monoclinic Sr5Ge2N6 (11-1) surface (space group C2/c, No. 15), Sr-terminated, with N beneath, from the bulk band edges / r2SCAN / surface electron affinity: 0.6 eV
monoclinic Li4Sr3Si2N6 (001) surface (space group C2/m, No. 12), terminated by half a layer of Sr, with 2 Li beneath, from the bulk band edges / r2SCAN / surface electron affinity: -0.5 eV
Cu4SnP10 (space group R3m), (01-12) surface, ending in half a plane of CuP2 over Sn, from the bulk band edges / HSE06 / surface electron affinity: 4.3 eV
AgMgF3 (space group R-3c), (01-12) surface, ending in F over Mg, from the bulk band edges / r2SCAN / surface electron affinity: 3.6 eV
lecontite (NH4NaSO4·2H2O), (001) face, H-terminated, with H and 2 O beneath, from the bulk band edges / r2SCAN+rVV10 / surface electron affinity: 1.4 eV
monoclinic La2MoN4 (011) surface (space group P21/c, No. 14), N-terminated, with N and LaN beneath, from the bulk band edges / HSE06 / surface electron affinity: 1.6 eV
orthorhombic K(NH3)2NH2 (110) surface (space group C2221, No. 20), H-terminated, with H and NH3 beneath, from the bulk band edges / r2SCAN+rVV10 / surface electron affinity: 1.1 eV
rhombohedral AlBN2 (11-20) surface (space group R3m, No. 160), 7.1 Å film / vdW-DF-cx / surface electron affinity: 2.9 eV
orthorhombic Ba4In6O13 (130) surface (space group Iba2, No. 45), O-terminated, with InO, O and Ba beneath, from the bulk band edges / HSE06 / surface electron affinity: 3.6 eV
orthorhombic BaTiO3 (001) surface (space group C2221, No. 20), terminated by O (out of BaO3), with Ti beneath, from the bulk band edges / r2SCAN / surface electron affinity: 5.8 eV; vs measured: BaTiO3 (phase not stated): surface electron affinity = 3.82 eV (conduction band minimum relative to vacuum)
monoclinic Ge4SeS3 (103) surface (space group Pm, No. 6), Ge-terminated, with 2 S beneath, from the bulk band edges / r2SCAN+rVV10 / surface electron affinity: 4.0 eV
tetragonal Ti2Pd2GaBi (110) surface (space group I-42d, No. 122), 4.3 Å film / HSE06 / surface electron affinity: 4.2 eV
rhombohedral In2ZrI6 (space group R-3, No. 148), freestanding sheet, 2 layers / r2SCAN / surface electron affinity: 4.2 eV
orthorhombic InBF4 (001) surface (space group Pnma, No. 62), F-terminated, with F and In beneath, from the bulk band edges / r2SCAN / surface electron affinity: 2.5 eV
cubic Ba2YNbO6 (100) surface (space group Fm-3m, No. 225), O-terminated, with 2 Ba beneath, from the bulk band edges / HSE06 / surface electron affinity: 0.5 eV
rhombohedral Sc2S3 (0001) surface (space group R-3, No. 148), terminated by half a layer of Sc, with 3 S beneath, from the bulk band edges / HSE06 / surface electron affinity: 2.3 eV